DFT results

According to HSE06, a nickel interstitial in a-O-Nb (28.6 at.% Nb, balance O) (remark: this method missed its lab check; a learned potential made the glass) has a site-to-site standard deviation of the vertical transition level (+3 → +2) relative to the valence band maximum of 0.27 eV and a site-to-site standard deviation of the vertical transition level (+1 → +2) relative to the valence band maximum of 0.22 eV.

According to HSE06, substitutional niobium on the aluminum site in a-O-Al-Mg (28.6 at.% Al and 14.3 at.% Mg, balance O) (remark: this method missed its lab check; a learned potential made the glass; often inside a band) has a site-to-site standard deviation of the vertical transition level (+1 → 0) relative to the valence band maximum of 0.21 eV.

At the HSE06 level, substitutional chromium on the aluminum site in a-O-Al-Si (25 at.% Al and 12.5 at.% Si, balance O) (remark: this method missed its lab check; a learned potential made the glass; HSE06 spreads holes too much in silica; only 2 of 6 sites gave a value) shows a site-to-site standard deviation of the vertical transition level (+1 → +2) relative to the valence band maximum of 0.07 eV.

At the HSE06 level, substitutional platinum on the indium site in a-O-In (40 at.% In, balance O) (remark: this method missed its lab check; a learned potential made the glass; only 2 of 6 sites gave a value) shows a site-to-site standard deviation of the vertical transition level (-2 → -1) relative to the valence band maximum of 0.13 eV and a site-to-site standard deviation of the vertical transition level (-3 → -2) relative to the valence band maximum of 0.21 eV.

According to HSE06, a copper interstitial in a-O-Ga (40 at.% Ga, balance O) (remark: this method missed its lab check; a learned potential made the glass; only 3 of 6 sites gave a value) has a site-to-site standard deviation of the vertical transition level (+3 → +2) relative to the valence band maximum of 0.17 eV.

At the HSE06 level, a cobalt interstitial in a-O-Si-N (36.4 at.% Si and 18.2 at.% N, balance O) (remark: this method missed its lab check in oxides; a learned potential made the glass; HSE06 spreads holes too much in silica; only 3 of 6 sites gave a value) shows a site-to-site standard deviation of the vertical transition level (+1 → 0) relative to the valence band maximum of 0.38 eV.

According to HSE06, Ge on La's site in amorphous LaAlO3 (remark: this method missed its lab check; a learned potential made the glass) has a site-to-site standard deviation of the vertical transition level (0 → +1) relative to the valence band maximum of 0.62 eV, a site-to-site standard deviation of the vertical transition level (0 → -1) relative to the valence band maximum of 0.44 eV and a site-to-site standard deviation of the vertical transition level (-1 → 0) relative to the valence band maximum of 0.33 eV.

At the HSE06 level, interstitial O in amorphous InGaZnO4 (remark: this method missed its lab check; a learned potential made the glass; often inside a band) shows a site-to-site standard deviation of the vertical transition level (+1 → 0) relative to the valence band maximum of 0.37 eV and a site-to-site standard deviation of the vertical transition level (-1 → -2) relative to the valence band maximum of 0.51 eV.

According to HSE06, Ir on La's site in amorphous La2O3 (remark: this method missed its lab check; a learned potential made the glass) has a site-to-site standard deviation of the vertical transition level (-2 → -1) relative to the valence band maximum of 0.42 eV.

At the HSE06 level, substitutional iron on the tantalum site in a-O-Ta (28.6 at.% Ta, balance O) (remark: this method missed its lab check; a learned potential made the glass; often inside a band) shows a site-to-site standard deviation of the vertical transition level (-2 → -3) relative to the valence band maximum of 0.44 eV.

At the HSE06 level, a chlorine interstitial in a-O-Zr-Si (16.7 at.% Zr and 16.7 at.% Si, balance O) (remark: this method missed its lab check; a learned potential made the glass; only 3 of 6 sites gave a value) shows a site-to-site standard deviation of the vertical transition level (+1 → 0) relative to the valence band maximum of 0.10 eV and a site-to-site standard deviation of the vertical transition level (-1 → 0) relative to the valence band maximum of 0.17 eV.

At the HSE06 level, substitutional lutetium on the titanium site in a-O-Ti (33.3 at.% Ti, balance O) (remark: this method missed its lab check; a learned potential made the glass) shows a site-to-site standard deviation of the vertical transition level (0 → -1) relative to the valence band maximum of 0.35 eV.

At the HSE06 level, a hafnium-on-silicon antisite in a-O-Hf-Si (16.7 at.% Hf and 16.7 at.% Si, balance O) (remark: this method missed its lab check; a learned potential made the glass) shows a site-to-site standard deviation of the vertical transition level (+1 → 0) relative to the valence band maximum of 0.27 eV.

At the HSE06 level, substitutional sulfur on the silicon site in a-O-Si (33.3 at.% Si, balance O) (remark: this method missed its lab check; a learned potential made the glass; HSE06 spreads holes too much in silica) shows a site-to-site standard deviation of the vertical transition level (+1 → 0) relative to the valence band maximum of 0.41 eV, a site-to-site standard deviation of the vertical transition level (0 → +1) relative to the valence band maximum of 0.19 eV and a site-to-site standard deviation of the vertical transition level (-1 → 0) relative to the valence band maximum of 0.31 eV.

According to HSE06, interstitial Ag in amorphous SnO2 (remark: this method missed its lab check; a learned potential made the glass) has a site-to-site standard deviation of the vertical transition level (+1 → +2) relative to the valence band maximum of 0.31 eV.